Computed values

We ran r2SCAN+rVV10 on the (0001) face of AlGeSe in P3̄m1 and found that its surface ionization energy is 4.46 eV.
When Bi₂In₄S₉(001) (P2₁/m) on a La₂Zr₂O₇(110) (Fd3̄m) substrate is calculated with r2SCAN+rVV10, the ideal work of separation (W_sep) is 0.888 J m-2, the minimum distance across the interface d_min is 2.11 Å and the interfacial dipole is 1.51 eV.
We ran DFT-r2SCAN on Ge₂Rh₂Y in P4/nmm and found that its Im ε_inter at ħω = 0.5 eV is 60, its Im ε_inter at ħω = 0.75 eV is 50, its Im ε_inter at ħω = 1 eV is 42, its Im ε_inter at ħω = 1.25 eV is 27, its Im ε_inter at ħω = 1.5 eV is 18 and its Im ε_inter at ħω = 2 eV is 15.
When Se₀.₆₆As₀.₂₃Ge₀.₁₁ glass is calculated with r2SCAN+rVV10 (remark: a learned potential made the glass), the density ρ is 4.31 g/cm^3.
We ran DFT-r2SCAN on Ir₆MnV in P6̄m2 and found that its bulk elastic modulus is 315 GPa.
When PaS₆ScSr₂ in P2₁/c is calculated with r2SCAN+rVV10, the mean atoms-in-molecules (AIM) charge on Sr is 1.57 e, the mean atoms-in-molecules (AIM) charge on Sc is 1.89 e, the mean atoms-in-molecules (AIM) charge on Pa is 2.34 e and the mean atoms-in-molecules (AIM) charge on S is -1.23 e.
We ran PET-MAD-S 1.6+D3(BJ) (machine-learned potential) on FrGaS₂ in C2/c and found that its E_form is -1.28 eV/atom.
We ran SevenNet-l3i5 (machine-learned potential) on L12 AgPt₃ in Pm3̄m ((001) in-plane biaxial strain of +0.8%) and found that its strain energy Es is 0.899 meV atom⁻¹ and its mean in-plane stress (negative in compression) is 1.077 GPa.
When Cd₂Hg₂SSe₃ in Pm is calculated with MVS, the lowest photon energy hν with α ≥ 10 μm⁻¹ is 2.640 eV, the reflectivity R(λ = 589 nm) is 19.41 %, the refractive index at 589 nm is 2.556, the extinction coefficient k at 589 nm is 0.206, the refractive index at 193 nm is 2.078 and the extinction coefficient k at 193 nm is 1.652.
When Ca₃H₂Sn in Cmcm is calculated with r2SCAN with spin–orbit coupling (remark: The undoped crystal's own electrons and holes change the coefficient by 10 μV/K or more up to 10¹⁹ per cm³ at 600 K and up to 10²⁰ at 900 K, and the second set's often at heavier doping and lower temperature too. Those values, of which some even have their sign reversed, hang on the gap, and on giving electrons and holes the same relaxation time. r2SCAN usually makes a gap too narrow. HSE06 gives these bands a gap of 0.51 eV), the undoped conductivity σ along lattice vector a divided by scattering time τ at 300 K is 0.0017 ×10¹⁸ per Ω m s, the undoped conductivity σ along lattice vector a divided by scattering time τ at 600 K is 0.13 ×10¹⁸ per Ω m s, the undoped conductivity σ along lattice vector a divided by scattering time τ at 900 K is 0.64 ×10¹⁸ per Ω m s, the undoped electrical conductivity over relaxation time along the b axis at 300 K is 0.00063 ×10¹⁸ per Ω m s, the undoped electrical conductivity over relaxation time along the b axis at 600 K is 0.066 ×10¹⁸ per Ω m s and the undoped electrical conductivity over relaxation time along the b axis at 900 K is 0.46 ×10¹⁸ per Ω m s.
When Mg on Al's site in theta-Al2O3 in C2/m is calculated with DFT-HSE06 (remark: shallow levels aren't counted), the upper limit of the stable charge-state range is 1 e and the lowest charge at which the defect is stable is -1 e.
We ran r2SCAN+U on BaF₄OV in Pca2₁ and found that its calculated band-gap energy is 1.40 eV.
When Hf₂PtSSe₅ in P3m1 is calculated with rVV10 (remark: doubtful: the gap is so narrow that the bands may be inverted), the average electron effective mass is 0.50 m_e.
We ran DFT-HSE06 on the (101̄0) face of AgPt in P3̄m1 (9.6 Å thick film) (remark: doubtful: the cells may differ in a second way, such as a distortion that only some of them made, so their differences needn't come from the stated change) and found that its average DOS within approximately ±0.2 eV of the Fermi level is 0.519 states/eV per atom.
We ran r2SCAN+rVV10 on KSeTbTe in R3m (remark: 4f levels left out) and found that its energy above the ground-state hull is 14 meV atom⁻¹, its density ρ is 5.30 g/cm^3 and its energy of formation including the spin-orbit interaction is -1.837 eV/atom.
When CdCu₂S₂Se₂Si in C2 is calculated with r2SCAN with spin–orbit coupling (remark: The undoped crystal's own electrons and holes change the coefficient by 10 μV/K or more up to 10¹⁸ per cm³ at 900 K, and the second set's often at heavier doping and lower temperature too. Those values hang on the gap, and on giving electrons and holes the same relaxation time. r2SCAN usually makes a gap too narrow. HSE06 gives these bands a gap of 1.85 eV), the Seebeck coefficient S of the undoped material at 600 K is -632 uV/K and the Seebeck coefficient S of the undoped material at 900 K is -419 uV/K.
When a neutral F interstitial in CaBi2RuO6 in R3 (30-atom cell) is calculated with AM05 (remark: doubtful: the smearing may have much effect on the result), the average DOS within approximately ±0.4 eV of the Fermi level is 0.354 states/eV per atom, the spin polarization around the Fermi energy is -31.81 %, the M_tot per cell is 6.329 μB and the largest single-site spin moment (m_max) is 1.423 μB.
We ran r2SCAN+U on FeKNO₇P in P1̄ and found that its net spin moment is 0.00 μB/atom.
When SnTe₄Y₂ in C2/m (for T = 300 K) is calculated with r2SCAN+rVV10, the κL along a is 0.95 W/(m·K), the lattice thermal conductivity along the b axis is 1.5 W/(m·K) and the lattice thermal conductivity along the c axis is 0.99 W/(m·K).
When a neutral La vacancy in La3Y2Sn3 in P63/mcm (32-atom cell) is calculated with DFT-HSE06, the average DOS within approximately ±0.4 eV of the Fermi level is 0.684 states/eV per atom.
We ran DFT-r2SCAN on HgPt in P4/mmm and found that its calculated band-gap energy is 0.00 eV.
When AlCoLiNb in F4̄3m is calculated with evGW0@PBEsol, the calculated band-gap energy is 0.51 eV.
When Au₄Y₂Zn₅ in Fmmm is calculated with DFT-r2SCAN, the elastic stiffness C11 is 180 GPa, the elastic stiffness C12 is 78.7 GPa, the elastic stiffness C13 is 76.2 GPa, the elastic stiffness C22 is 166 GPa, the elastic stiffness C23 is 71.8 GPa and the elastic stiffness C33 is 170 GPa.
We ran evGW@r2SCAN on aluminum phosphide (AlP) in P4₂/mnm and found that its calculated band-gap energy is 2.95 eV. Measurements on AlP (F-43m) find a band gap of 2.52 eV.